Calculated properties

Q: What does PBE give for Cs₄Pb₄Sn₅ (I4) (without spin polarization)?
A: The atomic volume is 50 Å3/atom.